First-principles data

VO(AsO4) in P4_2/mbc, no. 135 / r²SCAN+rVV10 / electron self-trapping energy: 0.66 eV / self-trapped electron level depth: 1.44 eV / energy gain from electron self-localization on a metal or metalloid atom: 0.66 eV